Calculated properties

| Formula | Symmetry | Case | Functional | Result | experiment |
|---|---|---|---|---|---|
| Hg$_2$Pd | P4/mmm | - | r2SCAN+rVV10 | magnetization M 0.00 Bohr magnetons per atom | - |
| Na$_2$SrC$_2$O$_6$ | R$\bar{3}$ | - | DFT-r2SCAN | total (electronic + ionic) dielectric constant 7.0 | - |
| Pb$_7$MgPr | F$\bar{4}$3m | - | r2SCAN+rVV10 | V/N 30.3 Å³ per atom | - |
| SrGeO$_4$H$_2$ | Fdd2 | - | r2SCAN+rVV10 | magnetization M 0.00 Bohr magnetons per atom | - |
| BePrB | P6$_3$/mmc | - | DFT-PBE | ΔH$_f$ 0.03 eV/atom | - |
| RuYGeSb | Immm | - | DFT-r2SCAN | ΔH$_f$ -0.62 eV/atom | - |
| GaPt$_4$Co$_3$ | P4/mmm | - | DFT-r2SCAN | ΔH$_f$ -0.26 eV/atom | - |
| halite (NaCl) | - | - | DFT-r2SCAN | density ρ 2.20 g cm⁻³; cohesion energy 3.28 eV/atom | density = 2.2 g/cm³ (rocksalt, 298 K), cohesive energy = 640 kJ/mol, or 3.32 eV per atom (enthalpy of atomization) |
| WMoSi4 | C2/m | (100) surface, 11.7 Å film | RPBE | density of states N(E) averaged over approximately E$_F$ ± 0.2 eV 0.392 states/eV per atom | - |
| Mo$_2$K$_2$O$_7$ | P$\bar{1}$ | - | DFT-r2SCAN | ΔH$_f$ -2.25 eV/atom | - |
| Cd3Zn3TeS2Se3 | P31m | neutral Te-on-Cd antisite, 36-atom cell | DFT-PBE | average nearest-neighbor outward relaxation at the defect site 0.099 angstrom; largest atomic shift in the host crystal 0.216 angstrom | - |
| AlMoSi | Fdd2 | - | PBEsol with the coupling to phonons | Sommerfeld coefficient 5.45 mJ/(mol K²) | - |
| F–Si–O–Si(CH2)(O)–F dimers at +1% strain | - | - | r2SCAN ΔSCF with a full core hole | core-level shift (CLS) of O 1s -0.18 eV; right-atom Si 2p BE shift 2.94 eV | - |
| Cu$_2$BaGe$_2$ | I4/mmm | - | DFT-r2SCAN | fraction of incident solar radiation absorbed by a flat surface 46 %; plasmonic FOM (−Re ε/Im ε) at 555 nm 0.00; reflectivity at 555 nm 49 %; light transmittance τ$_v$ of a layer of thickness 10 nm under daylight illumination 29 %; polarization contrast in reflectance at 555 nm 8 points; middle principal plasma frequency normalised by the highest 0.89 | - |
| delta-Al3Ni2 | P-3m1 | +2% uniaxial strain along [0001] | SevenNet-0 (machine-learned potential) | strain energy per atom 2.949 meV per atom; σ$_{uniaxial}$ (tensile > 0) 3.272 GPa | - |
| RhSBr | Pmmn | - | DFT-HSE06 | calculated minimum vertical gap between the valence and conduction bands 0.80 eV | - |